Computed values

Q: What does r2SCAN+U shifted to the HSE06 gap give for monoclinic La3Co2O9 [Cc]?
A: The refractive index at long wavelengths is 2.71, the electronic permittivity is 7.37, the refractive index at 589 nm is 3.28, the birefringence at long wavelengths is 0.085, the birefringence at 589 nm is 0.479 and the onset of direct absorption at 1 per μm is 1.91 eV.

Q: What does r2SCAN+rVV10 shifted to the HSE06 gap give for C12H21N2NaS [P-1]?
A: The refractive index at long wavelengths is 1.72, the electronic permittivity is 2.94, the refractive index at 589 nm is 1.76, the birefringence at long wavelengths is 0.252, the birefringence at 589 nm is 0.303 and the Abbe number is 21.

Q: What does r2SCAN shifted to the HSE06 gap + spin-orbit coupling give for triclinic NaHAt [P-1]?
A: The refractive index at long wavelengths is 1.86, the electronic permittivity is 3.45, the refractive index at 589 nm is 1.94, the birefringence at long wavelengths is 0.043, the birefringence at 589 nm is 0.052 and the Abbe number is 14.

Task: estimate the r2SCAN shifted to the HSE06 gap result for trigonal Rb3GdV2O8 [P-3m1].
Answer: refractive index at long wavelengths 1.83, electronic permittivity 3.35, refractive index at 589 nm 1.87, birefringence at long wavelengths 0.049, birefringence at 589 nm 0.052 and Abbe number 30

Task: estimate the r2SCAN+rVV10 shifted to the HSE06 gap result for rhombohedral LiMnPa2Se6 [R3].
Answer: refractive index at long wavelengths 2.64, electronic permittivity 6.96, refractive index at 589 nm 2.88, birefringence at long wavelengths 0.035, birefringence at 589 nm 0.441 and onset of direct absorption at 1 per μm 2.00 eV

Task: estimate the r2SCAN shifted to the HSE06 gap result for hexagonal Ca6CrN5 [P6_3/mcm].
Answer: refractive index at long wavelengths 2.30, electronic permittivity 5.31, refractive index at 589 nm 2.62, birefringence at long wavelengths 0.110, birefringence at 589 nm 0.275 and onset of direct absorption at 1 per μm 2.02 eV

Task: estimate the r2SCAN shifted to the HSE06 gap result for monoclinic Ti2PdPtSn2 [Pm].
Answer: refractive index at long wavelengths 4.37, electronic permittivity 19.1, refractive index at 589 nm 6.54, birefringence at long wavelengths 0.003, birefringence at 589 nm 0.177 and onset of direct absorption at 1 per μm 1.51 eV

Task: estimate the r2SCAN+rVV10 shifted to the HSE06 gap result for PdF5 [C2/c].
Answer: refractive index at long wavelengths 2.60, electronic permittivity 6.77, refractive index at 589 nm 2.12, birefringence at long wavelengths 0.268, birefringence at 589 nm 1.716 and onset of direct absorption at 1 per μm 1.45 eV

Q: What does r2SCAN+U shifted to the HSE06 gap give for rhombohedral KNa2CeBr6 [R3]?
A: The refractive index at long wavelengths is 1.61, the electronic permittivity is 2.59, the refractive index at 589 nm is 1.63, the birefringence at long wavelengths is 0.001, the birefringence at 589 nm is 0.001 and the Abbe number is 50.

Q: What does r2SCAN shifted to the HSE06 gap give for NbP4O12 [C2/c]?
A: The refractive index at long wavelengths is 1.67, the electronic permittivity is 2.78, the refractive index at 589 nm is 1.69, the birefringence at long wavelengths is 0.084, the birefringence at 589 nm is 0.092 and the onset of direct absorption at 1 per μm is 2.89 eV.

Q: What does r2SCAN+U shifted to the HSE06 gap give for trigonal NiTa2O6 [P321]?
A: The refractive index at long wavelengths is 2.21, the electronic permittivity is 4.89, the refractive index at 589 nm is 2.27, the birefringence at long wavelengths is 0.079, the birefringence at 589 nm is 0.095 and the Abbe number is 27.

Task: estimate the r2SCAN+rVV10 shifted to the HSE06 gap result for hexagonal Na3Sr3BiSb2 [P-62m].
Answer: refractive index at long wavelengths 2.96, electronic permittivity 8.79, refractive index at 589 nm 3.84, birefringence at long wavelengths 0.017, birefringence at 589 nm 0.192 and onset of direct absorption at 1 per μm 1.54 eV

Task: estimate the r2SCAN+U shifted to the HSE06 gap result for cubic Ra2UZrO6 [Fm-3m].
Answer: refractive index at long wavelengths 2.09, electronic permittivity 4.37, refractive index at 589 nm 2.19, onset of direct absorption at 1 per μm 2.33 eV, calculated onset above band gap 0.01 eV and onset of direct absorption at 10 per μm 5.49 eV

Task: estimate the r2SCAN+U shifted to the HSE06 gap result for triclinic Mn3Ti3Sb2O16 [P1].
Answer: refractive index at long wavelengths 2.19, electronic permittivity 4.78, refractive index at 589 nm 2.31, birefringence at long wavelengths 0.191, birefringence at 589 nm 0.222 and onset of direct absorption at 1 per μm 2.33 eV

Q: What does r2SCAN+U+rVV10 shifted to the HSE06 gap give for cubic Fr2NaCrCl6 [Fm-3m]?
A: The refractive index at long wavelengths is 1.79, the electronic permittivity is 3.21, the refractive index at 589 nm is 1.83, the Abbe number is 29, the onset of direct absorption at 1 per μm is 4.08 eV and the calculated onset above band gap is 0.26 eV.

Q: What does r2SCAN shifted to the HSE06 gap + spin-orbit coupling give for trigonal Sr2Bi2S5 [P-3m1]?
A: The refractive index at long wavelengths is 2.92, the electronic permittivity is 8.53, the refractive index at 589 nm is 3.55, the birefringence at long wavelengths is 0.288, the birefringence at 589 nm is 0.654 and the onset of direct absorption at 1 per μm is 1.24 eV.

Task: estimate the r2SCAN+rVV10 shifted to the HSE06 gap result for tetragonal BaHBr [P4/nmm].
Answer: refractive index at long wavelengths 1.92, electronic permittivity 3.67, refractive index at 589 nm 1.96, birefringence at long wavelengths 0.007, birefringence at 589 nm 0.006 and Abbe number 29

Task: estimate the r2SCAN+U shifted to the HSE06 gap result for monoclinic Mn2(SO4)(OH)2 [C2/c].
Answer: refractive index at long wavelengths 1.68, electronic permittivity 2.81, refractive index at 589 nm 1.69, birefringence at long wavelengths 0.021, birefringence at 589 nm 0.021 and Abbe number 59

Q: What does r2SCAN+U shifted to the HSE06 gap give for tetragonal BaCo4Sb2O12 [I4/m]?
A: The refractive index at long wavelengths is 2.15, the electronic permittivity is 4.60, the refractive index at 589 nm is 2.22, the birefringence at long wavelengths is 0.106, the birefringence at 589 nm is 0.115 and the Abbe number is 22.

Task: estimate the r2SCAN+rVV10 shifted to the HSE06 gap result for monoclinic Mg2ZnTe3 [Cc].
Answer: refractive index at long wavelengths 2.42, electronic permittivity 5.84, refractive index at 589 nm 2.59, birefringence at long wavelengths 0.005, birefringence at 589 nm 0.010 and Abbe number 10

Q: What does r2SCAN shifted to the HSE06 gap give for cubic Lu(BH4)3 [Fm-3c]?
A: The refractive index at long wavelengths is 1.66, the electronic permittivity is 2.76, the refractive index at 589 nm is 1.69, the Abbe number is 36, the onset of direct absorption at 1 per μm is 6.03 eV and the calculated onset above band gap is 0.00 eV.

Q: What does r2SCAN shifted to the HSE06 gap give for triclinic Ag2NbV2S6 [P-1]?
A: The refractive index at long wavelengths is 3.74, the electronic permittivity is 14.0, the refractive index at 589 nm is 2.10, the birefringence at long wavelengths is 0.697, the birefringence at 589 nm is 1.251 and the onset of direct absorption at 1 per μm is 0.97 eV.

Q: What does r2SCAN+U shifted to the HSE06 gap give for monoclinic LiFeMoO4Cl [P2_1/m]?
A: The refractive index at long wavelengths is 1.96, the electronic permittivity is 3.86, the refractive index at 589 nm is 2.03, the birefringence at long wavelengths is 0.061, the birefringence at 589 nm is 0.096 and the Abbe number is 16.

Task: estimate the r2SCAN+rVV10 shifted to the HSE06 gap result for CsBiCdBr6 [P312].
Answer: refractive index at long wavelengths 1.91, electronic permittivity 3.66, refractive index at 589 nm 1.99, birefringence at long wavelengths 0.023, birefringence at 589 nm 0.031 and Abbe number 17

Q: What does r2SCAN+rVV10 shifted to the HSE06 gap give for tetragonal K2ZnSnTe4 [I-42m]?
A: The refractive index at long wavelengths is 2.72, the electronic permittivity is 7.37, the refractive index at 589 nm is 3.32, the birefringence at long wavelengths is 0.379, the birefringence at 589 nm is 0.507 and the onset of direct absorption at 1 per μm is 2.15 eV.

Task: estimate the r2SCAN+rVV10 shifted to the HSE06 gap result for triclinic C7H9NO6S [P-1].
Answer: refractive index at long wavelengths 1.71, electronic permittivity 2.93, refractive index at 589 nm 1.75, birefringence at long wavelengths 0.309, birefringence at 589 nm 0.350 and Abbe number 26

Q: What does r2SCAN+rVV10 shifted to the HSE06 gap give for monoclinic Cs6Br2ClF3 [C2/m]?
A: The refractive index at long wavelengths is 1.61, the electronic permittivity is 2.60, the refractive index at 589 nm is 1.63, the birefringence at long wavelengths is 0.023, the birefringence at 589 nm is 0.025 and the Abbe number is 47.

Task: estimate the r2SCAN+rVV10 shifted to the HSE06 gap result for triclinic C26H22Bi2Br6S4 [P-1].
Answer: refractive index at long wavelengths 2.15, electronic permittivity 4.62, refractive index at 589 nm 2.39, birefringence at long wavelengths 0.593, birefringence at 589 nm 0.953 and onset of direct absorption at 1 per μm 2.76 eV

Q: What does r2SCAN shifted to the HSE06 gap give for Fr(NH3)NH2 [Pnma]?
A: The refractive index at long wavelengths is 1.67, the electronic permittivity is 2.79, the refractive index at 589 nm is 1.70, the birefringence at long wavelengths is 0.047, the birefringence at 589 nm is 0.064 and the Abbe number is 32.

Q: What does r2SCAN shifted to the HSE06 gap give for monoclinic Ga4TiO8 [C2/m]?
A: The refractive index at long wavelengths is 1.94, the electronic permittivity is 3.76, the refractive index at 589 nm is 1.98, the birefringence at long wavelengths is 0.088, the birefringence at 589 nm is 0.102 and the Abbe number is 31.

Q: What does r2SCAN shifted to the HSE06 gap give for monoclinic Na4CuPt3O8 [C2/m]?
A: The refractive index at long wavelengths is 2.24, the electronic permittivity is 5.01, the refractive index at 589 nm is 2.37, the birefringence at long wavelengths is 0.364, the birefringence at 589 nm is 0.494 and the onset of direct absorption at 1 per μm is 2.78 eV.

Task: estimate the r2SCAN+U shifted to the HSE06 gap result for KLiMn(CO3)(PO4) [P21].
Answer: refractive index at long wavelengths 1.63, electronic permittivity 2.66, refractive index at 589 nm 1.66, birefringence at long wavelengths 0.118, birefringence at 589 nm 0.140 and Abbe number 25